Calculated properties

Ag4Au3In in C2/m, no. 12; DFT-r2SCAN; Ag 4d electron count per atom (filled states): 9.9; EF-referenced center of mass of the occupied Ag 4d partial DOS: -4.87 eV; Au 5d electron count per atom (filled states): 9.8; EF-referenced center of mass of the occupied Au 5d partial DOS: -4.46 eV; In 5s electron count per atom (filled states): 1.3; EF-referenced center of mass of the occupied In 5s partial DOS: -6.19 eV